Computed values

r2SCAN+U gives Sr2GaWO6 [P21/c] an unsigned on-site spin magnetic moment (W, w/ SOC) of 0.42 μ_B and a total spin magnetic moment with spin-orbit coupling of 0.97 μB per formula unit.
DFT (r2SCAN) predicts that Ir2TaTiY [I-4m2, No. 119] has an Ir 5d orbital occupancy per atom of 7.9 and a normalized first moment of the occupied Ir 5d projected density of states about E_F of -3.58 eV.
r2SCAN+rVV10 predicts that a (021)-oriented surface of RuFe2Te3Se3 [Pmn21, No. 31] (no spin) (remark: may be polar) has a surface formation energy of 1.20 J/m2.
r2SCAN+rVV10 with HSE06 band edges predicts that P_As in cadmium diarsenide [I4122, No. 98] (in the growth that favours it most) has a midgap formation energy of 0.10 eV.
r2SCAN with spin–orbit coupling predicts that gamma-anhydrous calcium sulfate [P6422, No. 181] has a valence-band spin splitting Δ_v of 0.00 meV and a CB spin splitting of 0.00 meV.
DFT (r2SCAN) gives Ba3Pd4Zn2 [C2/m] a L* value of 73, a redness (a*) of 0.00, a colour coordinate b* of 2 and a CIE 1976 a,b chroma of 2.
DFT (r2SCAN) predicts that TiRuSi [P-62m] has an elastic stiffness C11 of 375 GPa, an elastic stiffness C12 of 139 GPa, an elastic stiffness C13 of 163 GPa, an elastic stiffness C33 of 266 GPa and an elastic stiffness C44 of 121 GPa.
DFT (r2SCAN) gives ScAu2Sn [Fm-3m] an elastic stiffness C11 of 108 GPa, an elastic stiffness C12 of 108 GPa and an elastic stiffness C44 of 38.3 GPa.
hybrid DFT (HSE06) predicts that In4LaCa [Imm2, No. 44] has a volume per atom of 28.0 Å^3/atom.
r2SCAN+rVV10 gives Ba4GeAt4 [C2/m, No. 12] an enthalpy of formation of -1.47 eV per atom.
RPBE predicts that a (10-14)-oriented surface of W9Sc7C16 [R-3m, No. 166] has a RPBE ΔE_ads(*H) of -0.35 eV.
r2SCAN+U and HSE06 predicts that samarium chromate(V) [I4122, No. 98] has an elastic stiffness C11 of 228 GPa, an elastic stiffness C12 of 51.2 GPa, an elastic stiffness C13 of 87.2 GPa, an elastic stiffness C33 of 316 GPa, an elastic stiffness C44 of 45.0 GPa and an elastic stiffness C66 of 11.9 GPa.
r2SCAN+U predicts that MnMg14CaO16 [P4/mmm, No. 123] has a K_0 of 161 GPa.
r2SCAN+rVV10 with HSE06 band edges gives Te_i in MgBaTe2 [Pnma, No. 62] (remark: further charges may be stable) an acceptor ionization energy (0/-1) of 1.63 eV, an E_CBM - E(0/-1) of 0.32 eV, an E(-1/-2) - E_VBM of 1.70 eV and an E_CBM - E(-1/-2) of 0.25 eV.
DFT (r2SCAN) gives Y2HfAlN [P4/mmm] a spectral width of the hyperbolic regime of 0.00 eV and an interband ε_2 averaged over 800–2500 nm of 7.6.
hybrid DFT (HSE06) gives Mn2CaTl3Cl9 [P-3m1, No. 164] a calculated minimum vertical gap between the valence and conduction bands of 4.81 eV and a calculated SOC-corrected band gap of 4.42 eV.